First-principles data

PBEsol run on Ga4NP2As [#8], Se-on-P substitution (Se_P) (site 2 of 2), 1 in 8 finished: substitutional energy = 0.1 eV
r2SCAN+rVV10 shifted to the HSE06 gap run on Mg4SnSe6 [Cc] finished: refractive index (589 nm, 30° from c) = 2.44, n (λ = 589 nm, E at 12° to a) = 2.48, refractive index nb at 589 nm = 2.63
r²SCAN run on Ba3CaIr2O9 [C2/c] finished: density of states at the Fermi energy = 0.22 per eV per atom
r2SCAN+rVV10 run on RbAgCmTe3 [#63] finished: Cm-site μ_spin magnitude (incl. SO coupling) = 6.63 μB
r²SCAN run on K3SrF7 [#8] finished: electron density-of-states effective mass = 19 m0, effective DOS Nc (T = 300 K) = 2.1e+21 cm^-3, mh = 45 m0, density of states effective mass of holes = 32 m0, effective density of states in the valence band at 300 K = 4.5e+21 cm^-3, valence-band separation Ev1 − Ev2 within the VBM spin channel = 0.08 eV
r2SCAN+rVV10 run on BTe [#166], at 300 K finished: phonon frequency below which 50% of the heat is carried = 85 cm^-1, phonon frequency below which 90% of the heat is carried = 140 cm^-1
HSE06 run on CaTi2O4 [#63] finished: calculated lowest direct bandgap = 2.08 eV
r2SCAN+rVV10 run on amorphous 60.1HfO2-9.3Al2O3-16.4TiO2-14.2SrO (mol%) (remark: a learned potential made the glass) finished: gravimetric density = 7.155 g cm⁻³, modulus of elasticity in tension = 128.120 GPa, average cation coordination number = 6.159, average bond length = 2.134 angstrom, E_form = -3.564 eV per atom